formula	space group	case	method	remark	result
monoclinic Sr2Mg2ZnAu3Al4	Cm, monoclinic	-	MS-B86bl	doubtful	DOS within ~0.4 eV of EF 0.352 states/eV per atom
NpSi3	P4/mmm	-	PBEsol+SOC	-	DOS within ~0.4 eV of EF 0.982 states/eV per atom; maximum site-projected spin moment 1.248 μ_B; largest single-atom μ_orb (magnitude) 1.046 μ_B
rhombohedral PdNi2Ge4	R-3m, rhombohedral	Cu atom occupying a Ni lattice site (Cu_Ni), 1 out of 8	rev-vdW-DF2	-	DOS within ~0.4 eV of EF 0.367 states/eV per atom
orthorhombic B5Al3PSb7	Pmm2, orthorhombic	-0.8% strain applied along the [100] axis	WC	-	DOS within ~0.4 eV of EF 0.085 states/eV per atom